Simulation summary

SrSi₆N₈ [Imm2, orthorhombic], n-type carriers by r2SCAN with spin–orbit coupling -> (S²σ/τ)_max at room temperature 6.5 ×10¹⁰ W/(m K² s), (S²σ/τ)_max at T = 600 K 15 ×10¹⁰ W/(m K² s), (S²σ/τ)_max at T = 900 K 21 ×10¹⁰ W/(m K² s)